Computed values

H_i in BaSiO3 (R-3m) was studied in r²SCAN with HSE06 band edges, where its (+/-) CTL above the VBM equals 3.17 eV and its (+/-) CTL below the CBM equals 2.14 eV.
Within r2SCAN, La4GeSiN (Cmcm) is found to have a germanium electric field gradient (Vzz) of -5.42 ×10²¹ V/m², a Ge-site field-gradient asymmetry parameter of 0.27, a magnitude of e²qQ/h at the Ge site of 25.7 MHz, a highest pure quadrupole resonance frequency of germanium of 4.26 MHz, a silicon electric field gradient (Vzz) of -2.56 ×10²¹ V/m² and a Si-site field-gradient asymmetry parameter of 0.26.
Within r2SCAN, CsRb2AuC4N4 (Cc) is found to have an average high-frequency dielectric constant of 2.532 and an orientationally averaged refractive index in the long-wavelength limit of 1.591.
Ba2HgF6 (P-3m1) was studied in r²SCAN0, where its net spin moment equals 0.00 Bohr magnetons per atom.
TiB2 on AlSb(001) was studied in r²SCAN with HSE06 band edges (remark: this method failed a lab check: a barrier's change between two contacts on one III–V crystal; this method failed a lab check: a barrier's change between two nitrides or other such compounds on Si or Ge), where its n-type Schottky barrier height equals 0.88 eV and its p-type Schottky barrier height equals 0.69 eV.
Within r2SCAN, Cr4RhPd (F-43m) is found to have an unscreened Drude ħω_p of 2.27 eV, an energy of the lowest-lying plasmon of 10.13 eV, a solar absorptance of an opaque sample of 39 %, a VLT (10 nm film) of 15 % and an average imaginary part of the interband relative permittivity (800–2500 nm) of 48.
Within HSE06+SOC, PbSe3 (P21/m) is found to have an intrinsic S at T = 300 K (DOS scattering model) of -345 μV K⁻¹, an intrinsic S at T = 600 K (DOS scattering model) of -168 μV K⁻¹ and an intrinsic S at T = 900 K (DOS scattering model) of -80 μV K⁻¹.
Within SevenNet-0 (machine-learned potential), Si2Ge3C (Imm2) (at a pressure of 5 GPa) (remark: doubtful: it relaxed to a cell whose proportions differ from the given one's by over 8%) is found to have a V/N of 17.1 Å^3/atom.
Within r²SCAN with HSE06 band edges, Cr on Ga's site in Ga8SbAs7 (F-43m) (site 16e at 0.13 0.13 0.13, in the growth that favours it most) is found to have a defect formation energy at the valence band maximum (q = 0) of 1.19 eV and a defect formation energy at the valence band maximum (q = -1) of 1.98 eV.
Be2CoCl6 (C2/c) was studied in r²SCAN+U, where its energy above the ground-state hull equals 32 meV/atom and its theoretical density equals 2.33 g/cm^3.
NbNi2 (Cmcm) was studied in SevenNet-0 (machine-learned potential), where its enthalpy of formation equals -0.23 eV atom⁻¹.
Within r²SCAN+rVV10, without spin-orbit coupling, over all directions, MgSb2Te4 (R-3m) is found to have a conduction-band effective mass of 0.22 m_e.
Within r2SCAN, ordered LaGe0.5Si0.5 (Amm2) is found to have a La 5d PDOS at EF (states/eV/La atom) of 0.66, a La 4f PDOS at EF (states/eV/La atom) of 0.078, a Ge 4s PDOS at EF (states/eV/Ge atom) of 0.025, a Ge 4p PDOS at EF (states/eV/Ge atom) of 0.18 and a Si 3p PDOS at EF (states/eV/Si atom) of 0.18.
Within HSE06, BaPb2IF5 (P4/nmm) is found to have an ε_inf of 3.69, a real part of the refractive index of 1.92, a birefringence δ of 0.129, an electronic zero-frequency reflectivity R(0) of 0.100 and an αel of 20.7 Å³ per formula unit.
Fe3Co3Pd2 (P4mm) (at a pressure of 9 GPa) was studied in r2SCAN, where its theoretical band-gap energy equals 0.00 eV.
Within vdW-DF3-opt2, Nb2W5 (R-3m) (+1% (0001) biaxial strain) is found to have a V/N of 16.5 Å^3/atom.
Within r²SCAN+rVV10 with HSE06 band edges, I4/mmm Ba3In2O6(001) covered by Fm-3m NbN(100) (remark: this method failed a lab check: a barrier's change between two metals on one substrate) is found to have an n-type Schottky barrier height of -0.566 eV and a p-type Schottky barrier height of 2.68 eV.
Within r²SCAN+U, Bi4Mn3ScO12 (C2) is found to have a rate of change of the band gap with pressure of -40.7 meV/GPa, a theoretical volume deformation potential of the band gap aV of 3.88 eV, a theoretical logarithmic volume derivative of the minimum direct bandgap of 3.43 eV, a normalized volume derivative of the magnetic moment, (V/M)(dM/dV) of 0.16 and an incompressibility K of 95.1 GPa.
Sr4N2Se (Cmcm) was studied in r2SCAN, where its K/μ equals 1.91, its longitudinal speed of sound equals 4.50 km/s, its S-wave velocity VS equals 2.50 km/s, its mean sound velocity vm equals 2.78 km/s, its Debye temperature TD equals 287 K and its minimum lattice contribution to the thermal conductivity equals 0.63 W m-1 K-1.
shortite Na2Ca2(CO3)3 was studied in r2SCAN, where its energy above the ground-state hull equals 0.0 meV/atom, its cohesive energy per atom equals 5.66 eV atom⁻¹ and its theoretical density equals 2.64 g/cm^3. Experiment gives it a density of 2.63 g/cm³ (shortite).
Dy2Ni2Zn (Cmmm) was studied in r2SCAN (remark: 4f moments left out), where its net spin moment equals 0.00 Bohr magnetons per atom.
Ti2Ag (Cmcm) was studied in r2SCAN, where its worst-axis resistivity scaling figure of merit ρ0 × λ equals 67.9 ×10⁻¹⁶ Ω m².
Within r2SCAN, Y2MnCoSi2 (P-4m2) is found to have a μ0M of 0.27 T and a spin polarization at EF of -58 %.
Within r²SCAN+rVV10, C12HNF10 (C2) is found to have a theoretical direct gap Eg^dir of 2.94 eV.
HgCN2 (P21/c) was studied in r²SCAN+rVV10, where its elastic modulus c11 equals 102 GPa, its elastic modulus c12 equals 46.9 GPa, its elastic modulus c13 equals 32.7 GPa, its elastic modulus c22 equals 98.3 GPa, its elastic modulus c23 equals 31.8 GPa and its elastic modulus c33 equals 37.8 GPa.
full-Heusler Ba2AuSb was studied in r²SCAN+rVV10 and r²SCAN, where its vibrational frequency with the highest IR intensity equals 103 1/cm, its maximum IR mode intensity equals 793 km/mol, its combined IR intensity of all vibrational modes equals 815 km/mol and its maximum polar-mode LO frequency ωLO equals 130 1/cm.
Within r²SCAN+rVV10, La6BiSe4 (Cmcm) is found to have a DOS at the Fermi level of 0.69 per eV per atom.
Within r²SCAN+rVV10, amorphous aluminum boron zirconium oxynitride (B/(Al+B+Zr) = 0.21, Zr/(Al+B+Zr) = 0.15, N/(N+O) = 0.14) (remark: a learned potential made the glass) is found to have a density (d) of 3.415 g/cm^3, a tensile modulus of 135.183 GPa, an avg. CN of cations of 4.459, an average bond length of 1.828 angstrom and an energy of formation ΔEf of -2.846 eV atom⁻¹.
Cu2MoO6 (Pbcn) was studied in r2SCAN, where its maximum local magnetic moment equals 0.83 Bohr magnetons, its μ0M equals 0.00 T and its FM stabilisation energy against the most favourable competing order equals -17 meV per magnetic atom.
ordered Ba0.5Sr0.5Sn0.5Ge0.5 (Amm2) was studied in r2SCAN, where its average Bader volume of Ba equals 31.2 Å³, its average Bader volume of Sr equals 23.2 Å³, its average Bader volume of Sn equals 44.0 Å³ and its average Bader volume of Ge equals 38.9 Å³.
Within r2SCAN, Rb2Cr2NpS6 (C2/m) is found to have a conduction-band effective mass of 1.60 m_e.
Within r2SCAN, Ag2Au2Zn (C2/c) is found to have a Bader partial charge averaged over Ag sites of 0.11 e, a Bader partial charge averaged over Au sites of -0.39 e and a Bader partial charge averaged over Zn sites of 0.56 e.